DFT results

Calculations on O7STe2 [Pmn2_1, no. 31] with r²SCAN+rVV10 yield a hydrostatic bulk modulus of 37.9 GPa. With DFT (r2SCAN), we obtain for NiRhRuTa [Pmmm, no. 47] a hydrostatic bulk modulus of 271 GPa.